compound, space group, theory, result
tetragonal FeTaO4, I-4m2, DFT (PBEsol), unit cell volume (Z = 2) 146.1 Å³; volume per atom 12.17 Å³
trigonal HfSeTe, P3m1, PBE+D3(BJ), unit cell volume 79.25 Å³; number of formula units Z 1
trigonal ScMg3TiSb4, P3m1, r2SCAN+rVV10, unit cell volume 1552 Å³; number of atoms in the cell 63
trigonal Cd2Zn6S5Se3, P3m1, DFT (PBEsol), unit cell volume (16 atoms) 347.3 Å³; volume per atom 21.71 Å³
tetragonal Nb2Mo, I4/mmm, DFT (r2SCAN), unit cell volume (Z = 2) 102.8 Å³
orthorhombic CaHo2ZrN4, Fmm2, DFT (r2SCAN), unit cell volume (32 atoms) 445.1 Å³
monoclinic TiTaAl6, C2/m, PET-OMAD-S (machine-learned potential), unit cell volume 249.1 Å³; number of atoms in the cell 16; volume per atom 15.57 Å³
orthorhombic Bi2I4O13, P212121, BLYP, unit cell volume (Z = 4) 1375 Å³
rhombohedral RuPdSi4, R-3m, MACE-MPA-0 (machine-learned potential), "unit cell volume (hexagonal axes, Z = 3) 285.2 Å³"
rhombohedral BeHg3S2Te2, R3m, SG4, unit cell volume (hexagonal axes) 637.9 Å³; number of atoms in the cell 24; volume per atom 26.58 Å³
orthorhombic InGa3, Pmc21, DFT (r2SCAN), unit cell volume 172.2 Å³; number of formula units Z 2; volume per atom 21.53 Å³
La4As3N, Pm-3m, DFT (r2SCAN), unit cell volume 218.8 Å³; number of atoms in the cell 8; volume per atom 27.35 Å³
LiNb2O5, Cmmm, DFT (PBEsol), unit cell volume 192.4 Å³; number of formula units Z 2
La2Y4Au4ZnAgIn6, Imm2, DFT (r2SCAN), unit cell volume 852.0 Å³; number of formula units Z 2; volume per atom 23.67 Å³
cubic Li2AuSn, F-43m, DFT (r2SCAN), unit cell volume (16 atoms) 271.8 Å³
tetragonal Sr2TiSnO6, P4/mmm, SevenNet-0 (machine-learned potential), unit cell volume 130.8 Å³; number of atoms in the cell 10
hexagonal HfNb5N6, P-6m2, MACE-MPA-0 (machine-learned potential), unit cell volume 131.5 Å³; number of atoms in the cell 12; volume per atom 10.96 Å³
triclinic YPS4, P-1, r2SCAN+rVV10, unit cell volume (Z = 2) 283.4 Å³
pure-silica chabazite (SiO2), R-3m, DFT (r2SCAN), "unit cell volume (hexagonal axes, Z = 36) 2376 Å³"
α-GeTe, R3m, PW91, unit cell volume (hexagonal axes) 169.2 Å³; number of atoms in the cell 6; volume per atom 28.21 Å³
trigonal GeSiCSn, P3m1, DFT (r2SCAN), unit cell volume (4 atoms) 73.89 Å³
trigonal CeSc2In9(BO3)12, P-3, DFT (r2SCAN), unit cell volume (Z = 1) 638.4 Å³
tetragonal Ca2La4Hf2ON, I4/mmm, PET-OMat-S (machine-learned potential), unit cell volume 507.8 Å³; number of formula units Z 2
Sc3Ru2Ga, P4/mmm, hybrid DFT (HSE06), unit cell volume (Z = 1) 102.8 Å³; volume per atom 17.13 Å³